According to r²SCAN, monoclinic La4MgNi2 (space group Cc) has an EFG Vzz (Mg) of -0.68 ×10²¹ V/m², a (Vxx − Vyy)/Vzz at the Mg site of 0.97, an abs(CQ) for Mg of 3.26 MHz and a maximum magnesium nuclear quadrupole resonance (NQR) frequency of 0.867 MHz. At the r²SCAN level, orthorhombic Ti2AuZn6 (space group Cmmm) shows a theoretical energy gap of 0.00 eV. According to rev-vdW-DF2, a neutral missing barium atom (VBa) in rhombohedral Ba2Pt6BSb (space group R-3m) (30-atom cell, from the pure elements) (remark: doubtful: it includes the strain energy of another functional's geometry) has a formation energy of 3.76 eV. At the r²SCAN level, orthorhombic LaCuZn2Al (space group Imm2) shows a density of 6.277 g/cm^3, an average nearest-neighbor distance of 2.640 Å, an a-axis lattice constant of 4.225 Å, a lattice parameter b of 4.254 Å, a lattice constant c of 10.60 Å and a ⟨d⟩ from the Cu site to its 5 NNs of 2.498 Å. According to r²SCAN+rVV10, BiCrSe3 (space group P21/m) has an energy per unit area required to peel a layer from the bulk of 18.0 meV/Å^2, a per-atom exfoliation energy of 47 meV/atom and an exfoliation energy from a more stable stacking of 18.5 meV/Å^2. According to r²SCAN, orthorhombic YMgSi3 (space group Cmcm) has a λ at the reflectance dip of 460 nm and a reflectance at the local minimum of the reflection spectrum of 48 %. At the HSE06 + spin-orbit coupling level, the ZnSe/GaAs0.625P0.375 heterojunction, (110) orientation, at the in-plane lattice constant of Ge shows a hole barrier from ZnSe into GaAs0.625P0.375 of -0.826 eV, a theoretical band gap of ZnSe of 2.319 eV and a theoretical band gap of GaAs0.625P0.375 of 1.552 eV. According to r²SCAN, monoclinic RbBa2ReN4 (space group P21) has a single-crystal elastic constant C46 of -4.7 GPa.